Calculated properties

When CoPdGe₂Si₂ [No. 166] is calculated with PET-OMat-S (machine-learned potential), the frequency of the lowest Γ-point optical mode (negative values denote imaginary frequencies) is 76.68 cm^-1.
When Hf₄N [No. 65] is calculated with PBEsol, the frequency of the lowest Γ-point optical mode (negative values denote imaginary frequencies) is 19.18 cm^-1.
When Zn₃V₂O₈ [No. 2] (at 15 GPa) is calculated with PBEsol, the frequency of the lowest Γ-point optical mode (negative values denote imaginary frequencies) is 30.93 cm^-1.
When TiPt5 [Cmmm] (on the lattice of TiRu5) is calculated with r²SCAN, the frequency of the lowest Γ-point optical mode (negative values denote imaginary frequencies) is 104.7 cm^-1.
When Pb₄SnTe₅ [No. 166] (-3% (0001) biaxial strain) is calculated with MACE-MPA-0 (machine-learned potential), the frequency of the lowest Γ-point optical mode (negative values denote imaginary frequencies) is 30.37 cm^-1.
When B1 TlCl (+1% (110) biaxial strain) is calculated with GAM, the frequency of the lowest Γ-point optical mode (negative values denote imaginary frequencies) is 56.71 cm^-1, the mean electronic dielectric constant ε_∞ is 3.745 and the isotropically averaged refractive index n(λ → ∞) is 1.935. In experiments on unstrained TlCl (Pm-3m), the electronic permittivity is 5.1 (table mostly at 300 K) and the refractive index is 2.25 (printed as n_e).
We ran PET-OMat-S+D3(BJ) (machine-learned potential) on Mg₃ZnSe₂Te₂ [No. 160] and found that its frequency of the lowest Γ-point optical mode (negative values denote imaginary frequencies) is 29.33 cm^-1.
We ran HSEsol on ZrZn₇ [No. 225] and found that its frequency of the lowest Γ-point optical mode (negative values denote imaginary frequencies) is 28.85 cm^-1.
We ran HSE06 on ScTaMoIr [No. 216] and found that its frequency of the lowest Γ-point optical mode (negative values denote imaginary frequencies) is 136.0 cm^-1.
We ran SevenNet-0 (machine-learned potential) on InGa₃P₃Sb [No. 160] (-0.5% (0001) biaxial strain) and found that its frequency of the lowest Γ-point optical mode (negative values denote imaginary frequencies) is 36.93 cm^-1.
When Cu₂GaAlSe₄ [No. 82] (+5.4% shear, axes [110] and [001]) is calculated with r²SCAN, the frequency of the lowest Γ-point optical mode (negative values denote imaginary frequencies) is 64.94 cm^-1.
When rocksalt PbTe [No. 225] (+3.6% axial strain in the [111] direction) is calculated with SG4, the frequency of the lowest Γ-point optical mode (negative values denote imaginary frequencies) is 37.86 cm^-1.
When CoAgCu₃ [No. 160] is calculated with MACE-MPA-0 (machine-learned potential), the frequency of the lowest Γ-point optical mode (negative values denote imaginary frequencies) is 52.80 cm^-1.
When FeCo2PdN [P4/mmm] (+2.25% shear strain between [110] and [001]) is calculated with PBEsol, the frequency of the lowest Γ-point optical mode (negative values denote imaginary frequencies) is 112.7 cm^-1.
We ran PET-OMat-S (machine-learned potential) on In₂GaSb₃ [No. 12] and found that its frequency of the lowest Γ-point optical mode (negative values denote imaginary frequencies) is 14.50 cm^-1.
We ran MACE-MPA-0 (machine-learned potential) on NaBiHf₂O₆ [No. 44] (+1% axial strain in the [001] direction) and found that its frequency of the lowest Γ-point optical mode (negative values denote imaginary frequencies) is -32.52 cm^-1.